DFT results

compound	space group	functional	remark	result
Zr2PtSb4	P21/m	r2SCAN+rVV10	-	density 8.97 g/cm3; signed distance to the hull of all other phases (positive above) 173 meV atom⁻¹; cohesive energy Ec 4.76 eV atom⁻¹; DOS at EF 0.40 per eV per atom
Fe2VO5	Cmc21	r2SCAN+U	-	density 4.48 g/cm3; signed distance to the hull of all other phases (positive above) 48 meV atom⁻¹
amorphous hafnium aluminum zirconium oxide (Hf0.65Al0.28Zr0.07O1.86)	-	r2SCAN+rVV10	a learned potential made the glass	density 7.755 g/cm3; Young's modulus 150.590 GPa; average cation coordination 5.925; average bond length d_avg 2.043 angstrom; formation energy -3.584 eV atom⁻¹
monoclinic AgAlP2S6	P21	r2SCAN+rVV10	-	density 3.18 g/cm3; signed distance to the hull of all other phases (positive above) -13 meV atom⁻¹; cohesive energy Ec 3.78 eV atom⁻¹
monoclinic GdMgRuB6	P2/m	DFT-r2SCAN	-	density 6.31 g/cm3; signed distance to the hull of all other phases (positive above) 129 meV atom⁻¹; cohesive energy Ec 5.90 eV atom⁻¹; DOS at EF 0.17 per eV per atom
monoclinic FePd	P21/m	DFT-r2SCAN	-	density 9.74 g/cm3; signed distance to the hull of all other phases (positive above) 43 meV atom⁻¹; cohesive energy Ec 4.46 eV atom⁻¹; DOS at EF 0.54 per eV per atom
rhombohedral ordered Bi2S0.5Se0.5Te2	R3m	r2SCAN+rVV10	-	density 7.476 g/cm3; avg. NN distance rNN 3.025 angstrom; unit-cell edge length a 4.288 angstrom; unit-cell edge length c 60.97 angstrom; mean bond length between the Bi site and its 6 nearest neighbours 3.066 angstrom
monoclinic YGa3Ge	C2/m	DFT-r2SCAN	-	density 6.26 g/cm3; signed distance to the hull of all other phases (positive above) 64 meV atom⁻¹; cohesive energy Ec 3.71 eV atom⁻¹; DOS at EF 0.28 per eV per atom